First-principles data

According to r2SCAN+rVV10, RbCsGeOSeS [C2/m] has a d<sub>NN</sub>(Ge–O) of 1.84 Å, a d<sub>NN</sub>(Ge–S) of 2.15 Å, a d<sub>NN</sub>(Ge–Se) of 2.29 Å, a d<sub>NN</sub>(Cs–O) of 3.23 Å and a d<sub>NN</sub>(Rb–S) of 3.25 Å. According to DFT (r2SCAN), Ru<sub>2</sub>Y<sub>3</sub>Ge<sub>2</sub> [Pbcm] has a d<sub>NN</sub>(Ru–Ge) of 2.50 Å and a d<sub>NN</sub>(Y–Ru) of 2.85 Å. According to DFT (r2SCAN), La2Pd2Al [C2/c] has a d<sub>NN</sub>(Pd–Al) of 2.68 Å and a d<sub>NN</sub>(La–Pd) of 3.03 Å. At the DFT (r2SCAN) level, WTaZr [Imma] shows a nearest-neighbour spacing d(W–W) of 2.68 Å, a d<sub>NN</sub>(Ta–W) of 2.73 Å and a d<sub>NN</sub>(Zr–Ta) of 3.17 Å. According to DFT (r2SCAN), Y4Co3Al16 [P4/mmm] has a d<sub>NN</sub>(Co–Al) of 2.34 Å, a nearest-neighbour spacing d(Al–Al) of 2.55 Å and a d<sub>NN</sub>(Y–Al) of 3.00 Å. At the DFT (r2SCAN) level, TiMnAgS<sub>4</sub> [Imma] shows a d<sub>NN</sub>(Ti–S) of 2.42 Å, a d<sub>NN</sub>(Mn–S) of 2.44 Å and a d<sub>NN</sub>(Ag–S) of 2.45 Å. At the DFT (r2SCAN) level, Ni<sub>7</sub>Mg [Fm-3m] shows a d<sub>NN</sub>(Mg–Ni) of 2.50 Å and a nearest-neighbour spacing d(Ni–Ni) of 2.50 Å. According to r2SCAN+U, Co<sub>2</sub>Ca<sub>3</sub>O<sub>7</sub> [Cc] has a d<sub>NN</sub>(Co–O) of 1.75 Å and a d<sub>NN</sub>(Ca–O) of 2.25 Å. According to DFT (r2SCAN), Au<sub>5</sub>Cu [Cmmm] has a nearest-neighbour spacing d(Au–Au) of 2.82 Å and a d<sub>NN</sub>(Cu–Au) of 2.83 Å. According to DFT (r2SCAN), NpBa<sub>2</sub>NaO<sub>6</sub> [C2/m] has a d<sub>NN</sub>(Np–O) of 2.01 Å, a d<sub>NN</sub>(Na–O) of 2.35 Å and a d<sub>NN</sub>(Ba–O) of 2.68 Å. At the r2SCAN+rVV10 level, UY<sub>2</sub>Sr<sub>3</sub>P<sub>6</sub> [C2/m] shows a d<sub>NN</sub>(U–P) of 2.69 Å, a d<sub>NN</sub>(Y–P) of 2.85 Å and a d<sub>NN</sub>(Sr–P) of 3.03 Å. According to DFT (r2SCAN), CuCsC<sub>2</sub> [P4<sub>2</sub>/mmc] has a nearest-neighbour spacing d(C–C) of 1.25 Å, a d<sub>NN</sub>(Cu–C) of 1.83 Å and a d<sub>NN</sub>(Cs–C) of 3.44 Å.